compound, symmetry, functional, formation energy [eV/atom]
Ac2PaNpN6, P21/c, r2SCAN, -1.55
CsKMgPb intermetallic, Ama2, PBEsol, -0.13
BaAgGa2 intermetallic, Cmcm, PBEsol, -0.36
SrPdSi3 (strontium palladium silicide), I4mm, r2SCAN, -0.53